We ran DFT-r2SCAN on Pd3 Sn5 Sr2 (space group Ibam) and found that its states at the Fermi level per eV per atom of its element (Sr 4d) is 0.31, its states at the Fermi level per eV per atom of its element (Pd 4d) is 0.18, its states at the Fermi level per eV per atom of its element (Sn 5s) is 0.060 and its states at the Fermi level per eV per atom of its element (Sn 5p) is 0.35.